formula  symmetry  functional  result
CuMg3Sn2S8  Imm2  r²SCAN  EFG tensor eigenvalue Vzz for Cu 1.49 ×10²¹ V/m²; electric field gradient asymmetry η at the copper nucleus 0.18; magnitude of CQ(Cu) 7.90 MHz; highest NQR transition frequency for Cu 3.97 MHz; EFG tensor eigenvalue Vzz for Sn -7.72 ×10²¹ V/m²; electric field gradient asymmetry η at the tin nucleus 0.19
Al3InAu4Sr2  P-4m2, tetragonal  r²SCAN  EFG tensor eigenvalue Vzz for Sr 2.18 ×10²¹ V/m²; electric field gradient asymmetry η at the strontium nucleus 0.15; magnitude of CQ(Sr) 16.1 MHz; highest NQR transition frequency for Sr 2.68 MHz; EFG tensor eigenvalue Vzz for In -3.31 ×10²¹ V/m²; electric field gradient asymmetry η at the indium nucleus 0.00
VInRbBr6  P-31c, trigonal  r2SCAN+U+rVV10  EFG tensor eigenvalue Vzz for Br -21.0 ×10²¹ V/m²; electric field gradient asymmetry η at the bromine nucleus 0.92; magnitude of CQ(Br) 156 MHz; highest NQR transition frequency for Br 88.5 MHz
Fe2RaF7  P-1, triclinic  r2SCAN+U  EFG tensor eigenvalue Vzz for Ra -11.5 ×10²¹ V/m²; electric field gradient asymmetry η at the radium nucleus 0.67
BiLa3PO  P21/m, monoclinic  r2SCAN+rVV10  EFG tensor eigenvalue Vzz for O 0.40 ×10²¹ V/m²; electric field gradient asymmetry η at the oxygen nucleus 0.27; magnitude of CQ(O) 0.250 MHz; highest NQR transition frequency for O 0.074 MHz
ZnCu2La3  P4/mmm, tetragonal  r²SCAN  EFG tensor eigenvalue Vzz for Cu -0.09 ×10²¹ V/m²; electric field gradient asymmetry η at the copper nucleus 0.00; magnitude of CQ(Cu) 0.504 MHz; highest NQR transition frequency for Cu 0.252 MHz; EFG tensor eigenvalue Vzz for Zn 0.04 ×10²¹ V/m²
Ag3NaCs2F12  R-3, rhombohedral  r²SCAN  EFG tensor eigenvalue Vzz for Cs 2.36 ×10²¹ V/m²; electric field gradient asymmetry η at the cesium nucleus 0.00; magnitude of CQ(Cs) 0.196 MHz; highest NQR transition frequency for Cs 0.042 MHz; EFG tensor eigenvalue Vzz for Na -0.54 ×10²¹ V/m²; electric field gradient asymmetry η at the sodium nucleus 0.00
ThPbLi2Br8  P-1, triclinic  r2SCAN+rVV10  EFG tensor eigenvalue Vzz for Li 0.083 ×10²¹ V/m²; electric field gradient asymmetry η at the lithium nucleus 0.53; magnitude of CQ(Li) 0.080 MHz; highest NQR transition frequency for Li 0.042 MHz; EFG tensor eigenvalue Vzz for Pb -18.0 ×10²¹ V/m²; electric field gradient asymmetry η at the lead nucleus 0.81
SnInIr2Mg4  P-6m2, hexagonal  r²SCAN  EFG tensor eigenvalue Vzz for In 28.8 ×10²¹ V/m²; electric field gradient asymmetry η at the indium nucleus 0.00; magnitude of CQ(In) 537 MHz; highest NQR transition frequency for In 89.5 MHz; EFG tensor eigenvalue Vzz for Sn 34.4 ×10²¹ V/m²; electric field gradient asymmetry η at the tin nucleus 0.00
LaY2Cu2Ga2  R-3m  r²SCAN  EFG tensor eigenvalue Vzz for La -5.00 ×10²¹ V/m²; electric field gradient asymmetry η at the lanthanum nucleus 0.00; magnitude of CQ(La) 24.9 MHz; highest NQR transition frequency for La 5.34 MHz; EFG tensor eigenvalue Vzz for Y 5.84 ×10²¹ V/m²; electric field gradient asymmetry η at the yttrium nucleus 0.00
Rb6H4Se  Cmcm, orthorhombic  r2SCAN+rVV10  EFG tensor eigenvalue Vzz for Se -8.09 ×10²¹ V/m²; electric field gradient asymmetry η at the selenium nucleus 0.06
Pd2ZrHf2  P4/mbm, tetragonal  r²SCAN  EFG tensor eigenvalue Vzz for Hf 6.97 ×10²¹ V/m²; electric field gradient asymmetry η at the hafnium nucleus 0.82; magnitude of CQ(Hf) 568 MHz; highest NQR transition frequency for Hf 113 MHz; EFG tensor eigenvalue Vzz for Zr 6.92 ×10²¹ V/m²; electric field gradient asymmetry η at the zirconium nucleus 0.00
Y3Zr3NbN8  R-3m  r²SCAN  EFG tensor eigenvalue Vzz for Nb 0.41 ×10²¹ V/m²; electric field gradient asymmetry η at the niobium nucleus 0.00; magnitude of CQ(Nb) 3.20 MHz; highest NQR transition frequency for Nb 0.534 MHz
SnAu3Ag2  Cmmm, orthorhombic  r²SCAN  EFG tensor eigenvalue Vzz for Ag -2.27 ×10²¹ V/m²; electric field gradient asymmetry η at the silver nucleus 0.20; EFG tensor eigenvalue Vzz for Sn -2.85 ×10²¹ V/m²; electric field gradient asymmetry η at the tin nucleus 0.29
Al3V4Hf2C3  C2/c, monoclinic  r²SCAN  EFG tensor eigenvalue Vzz for Hf 4.65 ×10²¹ V/m²; electric field gradient asymmetry η at the hafnium nucleus 0.84; magnitude of CQ(Hf) 379 MHz; highest NQR transition frequency for Hf 75.0 MHz
Au5Mg  C2/m, monoclinic  r²SCAN  EFG tensor eigenvalue Vzz for Mg -0.31 ×10²¹ V/m²; electric field gradient asymmetry η at the magnesium nucleus 0.64; magnitude of CQ(Mg) 1.47 MHz; highest NQR transition frequency for Mg 0.412 MHz
La4KTe5  Immm, orthorhombic  r2SCAN+rVV10  EFG tensor eigenvalue Vzz for K -1.12 ×10²¹ V/m²; electric field gradient asymmetry η at the potassium nucleus 0.33; magnitude of CQ(K) 1.64 MHz; highest NQR transition frequency for K 0.833 MHz
Rb2HfBr2F4  I4/mmm  r2SCAN+rVV10  EFG tensor eigenvalue Vzz for F -2.08 ×10²¹ V/m²; electric field gradient asymmetry η at the fluorine nucleus 0.88
Ir6WSc  P4/mmm, tetragonal  r²SCAN  EFG tensor eigenvalue Vzz for Sc -0.12 ×10²¹ V/m²; electric field gradient asymmetry η at the scandium nucleus 0.00; magnitude of CQ(Sc) 0.656 MHz; highest NQR transition frequency for Sc 0.140 MHz; EFG tensor eigenvalue Vzz for W 1.49 ×10²¹ V/m²; electric field gradient asymmetry η at the tungsten nucleus 0.00
In5Y4Ca  P4/mmm, tetragonal  r²SCAN  EFG tensor eigenvalue Vzz for Ca -0.42 ×10²¹ V/m²; electric field gradient asymmetry η at the calcium nucleus 0.00; magnitude of CQ(Ca) 0.412 MHz; highest NQR transition frequency for Ca 0.088 MHz
TbCo9Si4  I4/mcm  r²SCAN  EFG tensor eigenvalue Vzz for Si -2.07 ×10²¹ V/m²; electric field gradient asymmetry η at the silicon nucleus 0.73
Fe3S  I-4, tetragonal  r²SCAN  EFG tensor eigenvalue Vzz for S 1.75 ×10²¹ V/m²; electric field gradient asymmetry η at the sulfur nucleus 0.75; magnitude of CQ(S) 2.94 MHz; highest NQR transition frequency for S 1.60 MHz
Pu2ScTl3Se6  C2/m, monoclinic  r2SCAN+rVV10  EFG tensor eigenvalue Vzz for Sc 0.45 ×10²¹ V/m²; electric field gradient asymmetry η at the scandium nucleus 0.15; magnitude of CQ(Sc) 2.37 MHz; highest NQR transition frequency for Sc 0.507 MHz
AuWNb14  Cmmm, orthorhombic  r²SCAN  EFG tensor eigenvalue Vzz for W 34.3 ×10²¹ V/m²
Ni2SrSb2  I4/mmm, tetragonal  r²SCAN  EFG tensor eigenvalue Vzz for Sr -1.32 ×10²¹ V/m²; electric field gradient asymmetry η at the strontium nucleus 0.00; magnitude of CQ(Sr) 9.73 MHz; highest NQR transition frequency for Sr 1.62 MHz; EFG tensor eigenvalue Vzz for Ni 0.67 ×10²¹ V/m²; electric field gradient asymmetry η at the nickel nucleus 0.00
Ni4Ti4Ge7  I4/mmm, tetragonal  r²SCAN  EFG tensor eigenvalue Vzz for Ni -2.62 ×10²¹ V/m²; electric field gradient asymmetry η at the nickel nucleus 0.23; magnitude of CQ(Ni) 10.3 MHz; highest NQR transition frequency for Ni 5.18 MHz
Y2ZnB2  Cmmm  r²SCAN  EFG tensor eigenvalue Vzz for B -1.09 ×10²¹ V/m²; electric field gradient asymmetry η at the boron nucleus 0.39; magnitude of CQ(B) 1.07 MHz; highest NQR transition frequency for B 0.546 MHz
MnCoNd2O6  P21/c, monoclinic  r2SCAN+U  EFG tensor eigenvalue Vzz for Co 10.6 ×10²¹ V/m²; electric field gradient asymmetry η at the cobalt nucleus 0.20; magnitude of CQ(Co) 108 MHz; highest NQR transition frequency for Co 23.0 MHz; EFG tensor eigenvalue Vzz for Mn 0.60 ×10²¹ V/m²; electric field gradient asymmetry η at the manganese nucleus 0.61
Ni2InO4  Fd-3m  r2SCAN+U  EFG tensor eigenvalue Vzz for Ni -0.08 ×10²¹ V/m²; electric field gradient asymmetry η at the nickel nucleus 0.00; magnitude of CQ(Ni) 0.311 MHz; highest NQR transition frequency for Ni 0.156 MHz; EFG tensor eigenvalue Vzz for In 0.00 ×10²¹ V/m²; EFG tensor eigenvalue Vzz for O 1.70 ×10²¹ V/m²
Ga2Rh2Mg  P4/mbm, tetragonal  r²SCAN  EFG tensor eigenvalue Vzz for Ga -5.28 ×10²¹ V/m²; electric field gradient asymmetry η at the gallium nucleus 0.19; magnitude of CQ(Ga) 21.9 MHz; highest NQR transition frequency for Ga 11.0 MHz
Co2NiTe4  C2/m, monoclinic  r²SCAN  EFG tensor eigenvalue Vzz for Ni -3.56 ×10²¹ V/m²; electric field gradient asymmetry η at the nickel nucleus 0.12; magnitude of CQ(Ni) 13.9 MHz; highest NQR transition frequency for Ni 6.98 MHz; EFG tensor eigenvalue Vzz for Co 1.17 ×10²¹ V/m²; electric field gradient asymmetry η at the cobalt nucleus 0.23
AuPdV  I4mm, tetragonal  r²SCAN  EFG tensor eigenvalue Vzz for V 0.50 ×10²¹ V/m²; magnitude of CQ(V) 0.632 MHz; highest NQR transition frequency for V 0.129 MHz; EFG tensor eigenvalue Vzz for Pd 3.37 ×10²¹ V/m²; electric field gradient asymmetry η at the palladium nucleus 0.05